Calculated properties

| formula | symmetry | method | remark | result |
|---|---|---|---|---|
| CGe2Si5 | I-42m | AM05 | - | unit cell volume 282.6 Å³; number of atoms in the cell 16 |
| chalcopyrite MgSb2Si | - | AM05 | - | volume of the conventional unit cell 483.0 Å³; number of formula units Z 4 |
| Al6Ga5Zn | C2/m | DFT (r2SCAN) | - | volume of the unit cell 391.4 Å³; number of formula units Z 2 |
| BCaPd3 | Pm-3m | hybrid DFT (HSE06) | - | volume of the conventional unit cell 78.14 Å³; number of formula units Z 1; volume per atom 15.63 Å³ |
| CaPtS3 | P6_3/mmc | DFT (r2SCAN) | - | volume of the unit cell 219.1 Å³; number of atoms in the cell 10; volume per atom 21.91 Å³ |
| zinc(II) oxide | F-43m | rev-vdW-DF2 | - | conventional cell volume (8 atoms) 96.97 Å³ |
| AlW5 | C2/m | DFT-PBEsol | - | unit-cell volume (Z = 2) 186.1 Å³; volume per atom 15.51 Å³ |
| AlAs2Ga2InN2 | Pm | HISS | - | volume of the unit cell 135.6 Å³; number of formula units Z 1 |
| Cl5F3Pd2 | Cm | DFT (r2SCAN) | - | cell volume (Z = 2) 385.9 Å³ |
| CGe3PbSi3 | R3m | MACE-MPA-0 (machine-learned potential) | doubtful: it relaxed to a cell whose proportions differ from the given one's by over 8% | unit-cell volume (hexagonal axes) 485.9 Å³; number of atoms in the cell 24; volume per atom 20.25 Å³ |
| antiperovskite Mg3NSb | - | r2SCAN+rVV10 | - | cell volume V (5 atoms) 81.35 Å³; volume per atom 16.27 Å³ |
| HgIn2Se4 | I-4 | PBE+D3 | - | unit-cell volume (Z = 2) 398.2 Å³; volume per atom 28.44 Å³ |